We ran DFT (r2SCAN) on SnMn₃C [No. 221] and found that its Drude plasma energy ħΩ_p is 2.51 eV, its √⟨v_F²⟩ is 2.05 ×10⁵ m/s and its product of resistivity and mean free path is 17.8 ×10⁻¹⁶ Ω m².
We ran DFT (r2SCAN) on La₈Ge₅Sb [No. 82] and found that its Drude plasma energy ħΩ_p is 1.30 eV, its √⟨v_F²⟩ is 1.59 ×10⁵ m/s, its product of resistivity and mean free path is 51.7 ×10⁻¹⁶ Ω m², its smallest principal plasma frequency is 1.06 eV, its max. plasma freq. is 1.69 eV and its resistivity–mean free path product along the best axis is 33.7 ×10⁻¹⁶ Ω m².
When La6SnSb [P4/mmm] is calculated with DFT (r2SCAN), the Drude plasma energy ħΩ_p is 4.15 eV, the √⟨v_F²⟩ is 4.11 ×10⁵ m/s, the product of resistivity and mean free path is 12.3 ×10⁻¹⁶ Ω m², the smallest principal plasma frequency is 3.89 eV, the max. plasma freq. is 4.28 eV and the resistivity–mean free path product along the best axis is 11.6 ×10⁻¹⁶ Ω m².
When Re₂Tm [No. 194] is calculated with DFT (r2SCAN), the Drude plasma energy ħΩ_p is 4.08 eV, the √⟨v_F²⟩ is 4.12 ×10⁵ m/s, the product of resistivity and mean free path is 13.3 ×10⁻¹⁶ Ω m², the smallest principal plasma frequency is 3.97 eV, the max. plasma freq. is 4.28 eV and the resistivity–mean free path product along the best axis is 11.6 ×10⁻¹⁶ Ω m².